MnNi4Zn5 [P4/mmm]
functional: DFT (r2SCAN)
magnetization M: 0.00 μB per atom

SrHgSb [C2/m]
functional: r2SCAN+rVV10
magnetization M: 0.00 μB per atom

NaNiHP2O7 [P-1]
functional: r2SCAN+U
magnetization M: 0.00 μB per atom

TlPd7 [P4/mmm, tetragonal]
functional: DFT (r2SCAN)
magnetization M: 0.00 μB per atom

CrTi4Te8 [C2/m]
functional: r2SCAN+rVV10
magnetization M: 0.46 μB per atom

RuMnP [P21/c, monoclinic]
functional: DFT (r2SCAN)
magnetization M: 0.00 μB per atom

Mn3TaZr2 [P4/mmm, tetragonal], uniaxial strain ε = +0.8% along [001]
functional: optPBE-vdW
magnetization M: 0.16 μB per atom

CuZn2InS4 [I-4]
functional: DFT (r2SCAN)
magnetization M: 0.00 μB per atom

SnGe5Si [P21, monoclinic]
functional: DFT (r2SCAN)
magnetization M: 0.00 μB per atom

RuO2 [P42/mnm, tetragonal]
functional: DFT (PBEsol)
magnetization M: 0.00 μB per atom

CrLiRb2S4 [Fddd, orthorhombic]
functional: r2SCAN+rVV10
magnetization M: 0.12 μB per atom

Al3ScN4 [Amm2, orthorhombic]
functional: r2SCANh
magnetization M: 0.00 μB per atom